Calculated properties

K3USi2O8 in P-3m1 was studied in HSE06, where its size of the largest magnetic moment inside any uranium atomic sphere equals 0.88 μ_B. Sc2IBr3 in C2/m was studied in r²SCAN+rVV10 shifted to the HSE06 gap, where its n_∞ equals 3.05, its electronic contribution to the dielectric constant equals 9.32, its 589 nm refractive index equals 2.27, its long-wavelength birefringence equals 1.658, its birefringence at 589 nm equals 0.748 and its direct absorption onset at α = 1 μm⁻¹ equals 0.65 eV. Na2CuP2O7 in C2/c (temp. 300 K) was studied in r2SCAN, where its frequency below which phonons contribute 50% of κ_L in 100 nm grains equals 53 cm^-1 and its frequency below which phonons contribute 90% of κ_L in 100 nm grains equals 236 cm^-1. α-lead orthovanadate was studied in r2SCAN, where its Kurtz–Perry effective second-harmonic generation coefficient d_KP equals 3.32 pm/V, its largest nonlinear optical coefficient d with fundamental and second harmonic polarised in the same direction equals 5.08 pm/V and its Miller's delta equals 0.052 pm/V. CaAl2Bi2 in P63/mmc (on the lattice of CaIn2Bi2) was studied in HSE06, where its calculated energy gap equals 0.00 eV. Within r²SCAN with HSE06 band edges, a La vacancy defect in La4Si2O7S3 in I41/amd (16h site at (0, 0.01, 0.34)) is found to have a number of singly occupied orbitals in the +2 charge state of 1, a number of singly occupied orbitals in the +1 charge state of 0.00, a number of singly occupied orbitals in the -2 charge state of 1 and a number of singly occupied orbitals in the -3 charge state of 0.00. Within r2SCAN, Pt5CuAg2 in I4/mmm is found to have an unscreened Drude plasma energy of 4.59 eV, a minimum unscreened plasma energy over polarizations of 3.09 eV, a plasmonic FOM (−Re ε/Im ε) at 633 nm of 0.74, a solar-weighted absorptance of an optically thick sample of 28 %, a light transmittance τ_v of a 10 nm layer of 20 % and a hyperbolic spectral bandwidth Δ(ħω) of 0.00 eV. Within r²SCAN+rVV10, Cu2HgGeTe3S in Cm is found to have a bulk modulus B_0 of 59 GPa.